At the r2SCAN + SOC level, free carriers (electrons) in RuBr3 (ruthenium(III) bromide) (Pmmn, #59) (remark: The undoped crystal's own electrons and holes change the coefficient by 10 μV/K or more up to 10¹⁹ per cm³ at 300 K, up to 10²⁰ at 600 K and up to 10²¹ at 900 K, and the second set's often at heavier doping and lower temperature too. Those values hang on the gap, and on giving electrons and holes the same relaxation time. r2SCAN usually makes a gap too narrow. HSE06 gives these bands a gap of 1.11 eV) shows a peak thermoelectric power factor per relaxation time at 300 K of 12 ×10¹⁰ W/(m K² s), a peak thermoelectric power factor per relaxation time at 600 K of 18 ×10¹⁰ W/(m K² s) and a peak thermoelectric power factor per relaxation time at 900 K of 17 ×10¹⁰ W/(m K² s).
At the r2SCAN + SOC level, electrons in Sr5Ta4O15 (P-3m1) shows a maximum PF/τ at 300 K with a Seebeck coefficient of at least 100 μV/K in magnitude of 4.3 ×10¹⁰ W/(m K² s).
At the r2SCAN + SOC level, holes in the valence band of AgSrSeF (P4/nmm, #129) shows a peak thermoelectric power factor per relaxation time at 300 K of 9.4 ×10¹⁰ W/(m K² s), a peak thermoelectric power factor per relaxation time at 600 K of 25 ×10¹⁰ W/(m K² s) and a peak thermoelectric power factor per relaxation time at 900 K of 38 ×10¹⁰ W/(m K² s).
At the r2SCAN + SOC level, holes in YbClF (P4/nmm) (remark: The undoped crystal's own electrons and holes change the coefficient by 10 μV/K or more up to 10¹⁹ per cm³ at 300 K, up to 10²¹ at 600 K and up to 10²¹ at 900 K, and the second set's often at heavier doping and lower temperature too. Those values, of which some even have their sign reversed, hang on the gap, and on giving electrons and holes the same relaxation time. r2SCAN usually makes a gap too narrow. HSE06 gives these bands a gap of 2.61 eV; The holes are so heavy that they may hop rather than move in bands, which the calculation assumes) shows a peak thermoelectric power factor per relaxation time at 300 K of 1.3 ×10¹⁰ W/(m K² s) and a peak thermoelectric power factor per relaxation time at 600 K of 0.57 ×10¹⁰ W/(m K² s).
At the HSE06 + SOC level, holes in the valence band of CsBF4 (cesium tetrafluoroborate) (Pnma, #62) (remark: The holes are so heavy that they may hop rather than move in bands, which the calculation assumes) shows a peak thermoelectric power factor per relaxation time at 300 K of 4.6 ×10¹⁰ W/(m K² s), a peak thermoelectric power factor per relaxation time at 600 K of 3.9 ×10¹⁰ W/(m K² s) and a peak thermoelectric power factor per relaxation time at 900 K of 3.2 ×10¹⁰ W/(m K² s).
According to r2SCAN + SOC, holes in the valence band of CaAs2 (P2_1/m, #11) (remark: The undoped crystal's own electrons and holes change the coefficient by 10 μV/K or more up to 10¹⁹ per cm³ at 300 K, up to 10¹⁹ at 600 K and up to 10²⁰ at 900 K, and the second set's often at heavier doping and lower temperature too. Those values, of which some even have their sign reversed, hang on the overlap, and on giving electrons and holes the same relaxation time. r2SCAN can close a real gap) has a peak thermoelectric power factor per relaxation time at 600 K of 21 ×10¹⁰ W/(m K² s) and a peak thermoelectric power factor per relaxation time at 900 K of 34 ×10¹⁰ W/(m K² s).
At the HSE06 + SOC level, free carriers (electrons) in Zn(NH3)CO3 (Pna2_1, #33) shows a peak thermoelectric power factor per relaxation time at 600 K of 9.2 ×10¹⁰ W/(m K² s) and a peak thermoelectric power factor per relaxation time at 900 K of 17 ×10¹⁰ W/(m K² s).
According to r2SCAN + SOC, free carriers (electrons) in SnTl2F6 (P-3m1, #164) has a peak thermoelectric power factor per relaxation time at 300 K of 6.4 ×10¹⁰ W/(m K² s), a peak thermoelectric power factor per relaxation time at 600 K of 17 ×10¹⁰ W/(m K² s) and a peak thermoelectric power factor per relaxation time at 900 K of 31 ×10¹⁰ W/(m K² s).
According to r2SCAN + SOC, free carriers (electrons) in UNa2F8 (I4/mmm, #139) (remark: The electrons are so heavy that they may hop rather than move in bands, which the calculation assumes) has a peak thermoelectric power factor per relaxation time at 300 K of 1.8 ×10¹⁰ W/(m K² s), a peak thermoelectric power factor per relaxation time at 600 K of 1.1 ×10¹⁰ W/(m K² s) and a peak thermoelectric power factor per relaxation time at 900 K of 0.80 ×10¹⁰ W/(m K² s).
At the r2SCAN + SOC level, free carriers (electrons) in rhombohedral bismuth telluride (R-3m, #166) (remark: The undoped crystal's own electrons and holes change the coefficient by 10 μV/K or more up to 10¹⁹ per cm³ at 300 K, up to 10¹⁹ at 600 K and up to 10²⁰ at 900 K, and the second set's often at heavier doping and lower temperature too. Those values, of which some even have their sign reversed, hang on the gap, and on giving electrons and holes the same relaxation time. r2SCAN usually makes a gap too narrow. HSE06 gives these bands a gap of 0.09 eV) shows a peak thermoelectric power factor per relaxation time at 300 K of 6.5 ×10¹⁰ W/(m K² s), a peak thermoelectric power factor per relaxation time at 600 K of 16 ×10¹⁰ W/(m K² s) and a peak thermoelectric power factor per relaxation time at 900 K of 37 ×10¹⁰ W/(m K² s).
According to r2SCAN + SOC, free carriers (electrons) in Ta2SrBaO7 (Immm, #71) has a peak thermoelectric power factor per relaxation time at 300 K of 6.5 ×10¹⁰ W/(m K² s), a peak thermoelectric power factor per relaxation time at 600 K of 18 ×10¹⁰ W/(m K² s) and a peak thermoelectric power factor per relaxation time at 900 K of 30 ×10¹⁰ W/(m K² s).
According to r2SCAN + SOC, holes in the valence band of ZrCuTlS3 (Cmcm, #63) (remark: The undoped crystal's own electrons and holes change the coefficient by 10 μV/K or more up to 10¹⁹ per cm³ at 900 K, and the second set's often at heavier doping and lower temperature too. Those values hang on the gap, and on giving electrons and holes the same relaxation time. r2SCAN usually makes a gap too narrow) has a peak thermoelectric power factor per relaxation time at 300 K of 8.4 ×10¹⁰ W/(m K² s), a peak thermoelectric power factor per relaxation time at 600 K of 16 ×10¹⁰ W/(m K² s) and a peak thermoelectric power factor per relaxation time at 900 K of 27 ×10¹⁰ W/(m K² s).
At the r2SCAN + SOC level, free carriers (electrons) in AlYGeO5 (Pbam, #55) shows a peak thermoelectric power factor per relaxation time at 300 K of 2.8 ×10¹⁰ W/(m K² s), a peak thermoelectric power factor per relaxation time at 600 K of 7.5 ×10¹⁰ W/(m K² s) and a peak thermoelectric power factor per relaxation time at 900 K of 13 ×10¹⁰ W/(m K² s).
According to HSE06 + SOC, free carriers (electrons) in ScBi3O7 (C222_1, #20) has a peak thermoelectric power factor per relaxation time at 300 K of 14 ×10¹⁰ W/(m K² s), a peak thermoelectric power factor per relaxation time at 600 K of 26 ×10¹⁰ W/(m K² s) and a peak thermoelectric power factor per relaxation time at 900 K of 25 ×10¹⁰ W/(m K² s).
At the r2SCAN + SOC level, holes in Pd3Pb2S2 (R-3m) (remark: The undoped crystal's own electrons and holes change the coefficient by 10 μV/K or more up to 10²¹ per cm³ at 300 K, up to 10²¹ at 600 K and up to 10²¹ at 900 K, and the second set's often at heavier doping and lower temperature too. Those values, of which some even have their sign reversed, hang on the overlap, and on giving electrons and holes the same relaxation time. r2SCAN can close a real gap) shows a peak thermoelectric power factor per relaxation time at 300 K of 2.0 ×10¹⁰ W/(m K² s) and a peak thermoelectric power factor per relaxation time at 600 K of 0.67 ×10¹⁰ W/(m K² s).
According to HSE06 + SOC, free carriers (electrons) in ZnK2Te2 (Ibam, #72) has a peak thermoelectric power factor per relaxation time at 300 K of 7.4 ×10¹⁰ W/(m K² s), a peak thermoelectric power factor per relaxation time at 600 K of 21 ×10¹⁰ W/(m K² s) and a peak thermoelectric power factor per relaxation time at 900 K of 33 ×10¹⁰ W/(m K² s).